Calculated properties

Formula  Symmetry  Case  Functional  Result
TeO2  P-1  electrons  r2SCAN + SOC  thermopower S with 1e+18 carriers/cm³ at 600 K -714 μV K⁻¹; thermopower S with 1e+19 carriers/cm³ at 600 K -515 μV K⁻¹; thermopower S with 1e+20 carriers/cm³ at 600 K -319 μV K⁻¹; thermopower S with 1e+21 carriers/cm³ at 600 K -133 μV K⁻¹
Ag8Zn  I4/mmm  -  r2SCAN  partial DOS of Ag 4d states at EF per eV and Ag atom 0.041; partial DOS of Zn 3d states at EF per eV and Zn atom 0.004
monoclinic Pb2MgSnCl8  P2/m  -  r2SCAN+rVV10  formation enthalpy -1.52 eV/atom
orthorhombic GdCo5P3  Pnma  -  r2SCAN  occupation n_5d per Gd atom 2.6; occupation n_4f per Gd atom 7.1; gadolinium 4f band centre (filled states only, Fermi level at zero) -4.47 eV; occupation n_3d per Co atom 7.9; cobalt 3d band centre (filled states only, Fermi level at zero) -2.11 eV; occupation n_3p per P atom 3.7
FrMg4P3  P4/mmm  -  r2SCAN+rVV10  occupation n_3p per P atom 5.0; occupied P 3p band center relative to the valence band maximum -1.58 eV
cubic K3FeF6  Fm-3m  -  r2SCAN+U  Néel temperature TN 0.83 K; mean-field critical temperature 1.1 K; Curie-Weiss temperature θCW -1.6 K; magnon energy bandwidth 0.14 meV
hexagonal Sc2O2Se  P6_3/mmc  p-type transport  HSE06 + SOC  thermopower S with 1e+18 carriers/cm³ at 900 K 620 μV K⁻¹; thermopower S with 1e+19 carriers/cm³ at 900 K 422 μV K⁻¹; thermopower S with 1e+20 carriers/cm³ at 900 K 233 μV K⁻¹; thermopower S with 1e+21 carriers/cm³ at 900 K 99 μV K⁻¹
triclinic NiVF6  P-1  -  r2SCAN+U  elastic constant C11 65.9 GPa; elastic constant C12 -12.4 GPa; elastic constant C13 27.6 GPa; elastic constant C22 66.2 GPa; elastic constant C23 29.0 GPa; elastic constant C33 106 GPa